Computed values

Q: What does PBEsol+DMFT give for Ir7Co (Fm-3m)?
A: The largest screened d-shell local moment in the paramagnetic phase is 0.719 μB and the largest instantaneous d-shell magnetic moment is 1.570 μB.